Computed values

Au$_{3}$Ag$_{4}$ (Immm)
functional: MACE-MPA-0 (machine-learned potential)
volume of the conventional unit cell: 251.7 Å³
number of atoms in the cell: 14

InAl$_{2}$NP$_{2}$ (Imm2)
functional: r2SCAN-L
cell volume V (12 atoms): 218.6 Å³

TaW$_{3}$CN$_{3}$ (Pmm2)
functional: r2SCAN-L
conventional cell volume (8 atoms): 84.16 Å³
volume per atom: 10.52 Å³

ordered Si$_{0.25}$Ge$_{0.75}$ (P6$_{3}$mc)
functional: GFN1-xTB (tight binding)
unit cell volume: 189.7 Å³
number of atoms in the cell: 8
volume per atom: 23.72 Å³

TaSi$_{4}$C$_{5}$ (P3m1)
functional: GFN1-xTB (tight binding)
cell volume: 117.9 Å³
number of atoms in the cell: 10

Sc3ZrSi8 (Pmm2)
functional: r2SCAN
cell volume V (12 atoms): 201.6 Å³

CuHgTeBr (Pmma)
functional: HSE06+D3
unit cell volume (Z = 4): 436.0 Å³
volume per atom: 27.25 Å³

AgAu$_{3}$In (P$\bar{1}$)
functional: PBEsol
conventional cell volume (Z = 2): 187.6 Å³

Ge$_{6}$SiC$_{5}$ (Cm)
functional: SevenNet-0 (machine-learned potential)
remark: doubtful: it relaxed to a cell whose proportions differ from the given one's by over 8%
volume of the conventional unit cell (24 atoms): 321.1 Å³

LiInTaNbN4 (F222)
functional: PBE
unit cell volume: 350.8 Å³
number of atoms in the cell: 32

K$_{5}$NaS$_{3}$ (Amm2)
functional: HSEsol
unit-cell volume: 498.4 Å³
number of atoms in the cell: 18
volume per atom: 27.69 Å³

NaGaSi2O6 (C2/c)
functional: PET-OMat-S+D3(BJ) (machine-learned potential)
unit-cell volume: 424.7 Å³
number of atoms in the cell: 40